First-principles data

Task: estimate the GGA-PBEsol result for GaMo₆Ti (Amm2).
Answer: unit-cell volume 243.8 Å³ and number of atoms in the cell 16

Task: estimate the r2SCANh result for Mg8Hg7GeSi16As32 (I-4).
Answer: unit cell volume (Z = 2) 3017 Å³

Task: estimate the r2SCAN meta-GGA result for BaCsSi₂NH₆F₂₂ (P1).
Answer: conventional cell volume 454.1 Å³ and number of atoms in the cell 33

Q: What does B3LYP give for tetragonal strontium dicarbide?
A: The conventional cell volume is 118.2 Å³ and the number of formula units Z is 2.

Q: What does r2SCAN meta-GGA give for SrAlSn3 (I4mm)?
A: The cell volume is 287.1 Å³ and the number of formula units Z is 2.

Task: estimate the GGA-PBEsol result for Zr3Ti3GaSb2 (P-62m).
Answer: unit-cell volume 174.2 Å³ and number of formula units Z 1

Task: estimate the r2SCAN+rVV10 result for sodium bismuth disulfide (NaBiS₂) (C2/c).
Answer: unit-cell volume (Z = 4) 373.3 Å³

Q: What does r2SCAN meta-GGA give for Al₃Rh (Cmcm)?
A: The conventional cell volume is 236.8 Å³ and the number of atoms in the cell is 16.

Task: estimate the r2SCAN+D3(BJ) result for CuNCO (Cmcm) (remark: doubtful).
Answer: conventional cell volume (16 atoms) 201.8 Å³

Q: What does PBE+U give for Nb₄Mn₃O₁₃ (Cm)?
A: The unit-cell volume (Z = 2) is 611.6 Å³ and the volume per atom is 15.29 Å³.

Q: What does GGA-PBEsol give for NiCaAsN (P4/nmm)?
A: The cell volume V (8 atoms) is 116.2 Å³.

Q: What does GGA-PBEsol give for Hg₃CdSe₄ (R3m)?
A: The unit-cell volume (hexagonal axes, 24 atoms) is 691.8 Å³.